Cs2TiBrI5 in I4mm | PET-MAD-S 1.6+D3(BJ) (machine-learned potential) | unit cell volume 721.1 Å³ | number of atoms in the cell 18 | volume per atom 40.06 Å³
orthorhombic NbMo in #65 | revPBE | volume of the unit cell 68.20 Å³ | number of atoms in the cell 4 | volume per atom 17.05 Å³